Mn2AlB (P63/mmc) by r2SCAN → cell volume 97.04 Å³, number of formula units Z 2
FePdOTe (P4/nmm, no. 129) by r2SCAN → volume of the conventional unit cell (Z = 2) 135.2 Å³, volume per atom 16.90 Å³
Hf4NbN4 (I4/m, no. 87) by r2SCAN → conventional cell volume 224.6 Å³, number of atoms in the cell 18
TaCrMo4 (P2/m, no. 10) by r2SCAN → unit-cell volume 92.02 Å³, number of formula units Z 1
In2Al4P5Sb (P3m1, no. 156) by PBEsol → cell volume 280.3 Å³, number of atoms in the cell 12
cubic Laves phase HfV2 by LDA → volume of the conventional unit cell 362.9 Å³, number of formula units Z 8
La2Fe2Al2C (C2/m) by PBEsol → volume of the unit cell (14 atoms) 253.7 Å³
Hf2SnPtSe8 (P2/m, no. 10) by HSE06+D3(BJ) → conventional cell volume 279.2 Å³, number of atoms in the cell 12
NiPdIn2 (P4/mmm, no. 123) by GAM → unit-cell volume (4 atoms) 69.38 Å³
filled skutterudite LaFe4Sb12 by BEEF-vdW → conventional cell volume 791.9 Å³, number of atoms in the cell 34
RbLi3S2 (C2/m) by AM05 → cell volume 501.1 Å³, number of formula units Z 4
Cs2LiLuCl6 (R-3m, no. 166) by CHGNet 0.3.0+D3(BJ) (machine-learned potential) → unit-cell volume (hexagonal axes, 60 atoms) 1697 Å³